DFT results

1. half-Heusler HfCoBi: r2SCAN+rVV10 unit cell volume 229.3 Å³, number of formula units Z 4
2. CdGeN2 [I-42d]: WC conventional cell volume (16 atoms) 211.7 Å³, volume per atom 13.23 Å³
3. monoclinic BaSr₂Co₃O₆ [C2]: LDA unit cell volume 340.1 Å³, number of formula units Z 2
4. tetragonal Na₂BeGeS₄ [I4̄]: r2SCAN unit cell volume 331.4 Å³, number of formula units Z 2
5. hcp Pb: PBE conventional cell volume (2 atoms) 63.64 Å³, volume per atom 31.82 Å³
6. monoclinic Hf₇SnO₁₆ [P2]: r2SCAN conventional cell volume 293.0 Å³, number of formula units Z 1, volume per atom 12.21 Å³
7. GeSi3 [P-3m1]: LDA unit cell volume 162.4 Å³, number of formula units Z 2
8. 1T-PtS₂: HSE06+D3(BJ) (remark: doubtful: it relaxed to a cell whose proportions differ from the given one's by over 8%) conventional cell volume (Z = 1) 50.38 Å³, volume per atom 16.79 Å³
9. BaPdGe3 [Cmcm]: r2SCAN cell volume V 436.8 Å³, number of atoms in the cell 20
10. rhombohedral InGa₅P₆ [R3]: SevenNet-0 (machine-learned potential) unit-cell volume (hexagonal axes) 780.6 Å³, number of atoms in the cell 36, volume per atom 21.68 Å³
11. rhombohedral MgAs₂Te₂Se₂ [R3̄m]: vdW-DF-cx unit-cell volume (hexagonal axes) 1030 Å³, number of formula units Z 6
12. Sr2CuO2I [R-3m]: r2SCAN+rVV10 volume of the unit cell (hexagonal axes, 18 atoms) 423.9 Å³
13. B19 VPt [Pmma]: HSE06 unit cell volume 55.25 Å³, number of atoms in the cell 4
14. rutile (TiO₂): PBEsol cell volume (Z = 2) 62.11 Å³
15. orthorhombic SrSn₃Ti₄O₁₂ [Amm2]: r2SCAN cell volume (40 atoms) 533.4 Å³
16. orthorhombic Nb₂S₅ [Pmm2]: PBEsol conventional cell volume 309.2 Å³, number of formula units Z 2, volume per atom 22.08 Å³